Compound; Space group; Case; Functional; Remark; Result
C5H9FN2O3; P212121; -; r2SCAN+rVV10; -; splitting of the top two valence bands 0.00 eV
Cu2MgSiS4; Pmn21; Si on Mg's site; r2SCAN with HSE06 band edges; further charges may be stable; "(2+/+) thermodynamic transition level above the valence band edge 0.94 eV; (2+/+) thermodynamic transition level below the conduction band edge 2.12 eV; (+/0) thermodynamic transition level above the valence band edge 1.07 eV; (+/0) thermodynamic transition level below the conduction band edge 1.99 eV; (0/2−) thermodynamic transition level above the valence band edge 2.55 eV; (0/2−) thermodynamic transition level below the conduction band edge 0.52 eV"
orthorhombic In1 O4 Sc1 Zn1; #74; -; DFT (PBEsol); doubtful; reciprocal of the direction-averaged inverse hole effective mass 3.201 m_0
Sr3Co2TiO9; C2; -; r2SCAN+U; -; "elastic constant C44 74.8 GPa; elastic constant C55 76.0 GPa; elastic constant C66 84.1 GPa; elastic constant C15 11.2 GPa; elastic constant C25 -14.1 GPa; elastic constant C35 -5.7 GPa"
tetragonal Ba2 Ga7 Pt1; #115; -; r2SCAN meta-GGA; -; "d_NN(Ga–Ga) 2.59 Å; shortest Pt–Ga distance 2.59 Å; shortest Ba–Ga distance 3.46 Å"
tetragonal Ge2 Hf1 Zr2; #127; -; r2SCAN meta-GGA; -; "d_NN(Ge–Ge) 2.64 Å; shortest Zr–Ge distance 2.76 Å; shortest Hf–Ge distance 2.81 Å"
tetragonal Ge3 La2 Pd4 Sb1; #115; -; r2SCAN meta-GGA; -; "EFG tensor eigenvalue V_zz for La 3.88 ×10²¹ V/m²; lanthanum electric field gradient (EFG) asymmetry parameter 0.29; absolute value of the nuclear quadrupole coupling constant of lanthanum 19.3 MHz; highest ν_NQR(La) 4.10 MHz; EFG tensor eigenvalue V_zz for Sb -17.3 ×10²¹ V/m²; antimony electric field gradient (EFG) asymmetry parameter 0.00"
cubic GaSb(110) on tetragonal CuGaS2(110); -; -; r2SCAN+rVV10; -; "separation work 0.531 J m⁻²; shortest interatomic distance across the interface 2.36 Å; interfacial dipole shift -0.475 eV"
rhombohedral Ba3 Li1 O6 Sb1; #167; -; r2SCAN shifted to the HSE06 gap; -; "long-wavelength refractive index 1.89; high-frequency dielectric constant 3.56; real refractive index (589 nm) 1.92; birefringence in the long-wavelength limit 0.004; 589 nm birefringence 0.005; Abbe's number 41"
monoclinic thallium(III) selenide; #15; -; r2SCAN + spin-orbit coupling; The undoped crystal's own electrons and holes change the coefficient by 10 μV/K or more up to 10¹⁸ per cm³ at 600 K and up to 10¹⁹ at 900 K, and the second set's often at heavier doping and lower temperature too. Those values, of which some even have their sign reversed, hang on the gap, and on giving electrons and holes the same relaxation time. r2SCAN usually makes a gap too narrow. HSE06 gives these bands a gap of 0.97 eV; "intrinsic thermopower at 600 K -447 μV K⁻¹; intrinsic thermopower at 900 K -345 μV K⁻¹"
rhombohedral La3 Rb4 Se8 U1; #166; -; r2SCAN+rVV10; -; "formation energy relative to the convex hull 1 meV per atom; E_coh 4.70 eV/atom; density 5.08 g/cm3; ΔE_f with SOC -1.961 eV/atom"
monoclinic Bi4 P3 Se1; #6; -; DFT (PBEsol); -; calculated energy band gap 0.00 eV